Simulation summary

K3Ag3N2 [R-3m] by HSE06 -> calculated Eg 1.74 eV
Cu2ZnGeTe4 [I-42m] by r²SCAN -> theoretical density 5.92 g/cc, decomposition energy (negative if stable) 12 meV per atom, cohesive energy 3.01 eV per atom [lab value: density = 6.067 g/cm³ (stannite, 300 K, X-ray)]